Computed values

With r2SCAN+rVV10, we obtain for monoclinic ordered Ge0.75Si0.25S2 (C2, No. 5) a lowest optical vibration at Γ of 20 cm⁻¹, a highest vibration at Γ, with the longitudinal shift of 564 cm⁻¹ and a largest principal static permittivity of 6.9.
Calculations on α-molybdenum(VI) oxide (Pnma, No. 62) with r2SCAN+D4 yield a lowest optical vibration at Γ of 44 cm⁻¹, a highest vibration at Γ, with the longitudinal shift of 1063 cm⁻¹ and a static permittivity across the layers of 6.35.